Computed values

At the r2SCAN+rVV10 level, pyrochlore lead pyrotantalate [Fd-3m] shows a unit cell volume of 1221 Å³ and a number of atoms in the cell of 88.
According to r2SCAN+U, NeFe₂F₆ [Fm-3m] has a unit cell volume (36 atoms) of 463.0 Å³ and a volume per atom of 12.86 Å³.
According to r2SCAN, dicalcium stannide [P4/nmm] has a unit cell volume of 200.0 Å³ and a number of formula units Z of 2.
At the r2SCAN+D4 level, hexagonal GST225 shows a unit cell volume of 276.5 Å³ and a number of atoms in the cell of 9.
According to r2SCAN+rVV10, In₈BH₄I₇ [F-43m] has a unit cell volume (Z = 4) of 2581 Å³.
At the r2SCAN level, Lu6CdSnO12 [R3] shows a unit cell volume (hexagonal axes, Z = 3) of 801.6 Å³.
According to r2SCAN, Li₄Ge₇O₁₆ [P2/m] has a unit cell volume (Z = 1) of 268.9 Å³ and a volume per atom of 9.960 Å³.
At the PET-OMat-S (machine-learned potential) level, GaInAsBi [P3m1] shows a unit cell volume of 379.5 Å³ and a number of atoms in the cell of 12.